Simulation summary

Ba5In4Te4S7 in No. 44 / r²SCAN+rVV10 / phonon entropy S_ph(50 K): 144 J/(mol K) / phonon entropy S_ph(100 K): 346 J/(mol K) / phonon entropy S_ph(200 K): 628 J/(mol K) / phonon entropy S_ph(298 K): 814 J/(mol K) / phonon entropy S_ph(600 K): 1154 J/(mol K) / phonon entropy S_ph(1000 K): 1406 J/(mol K)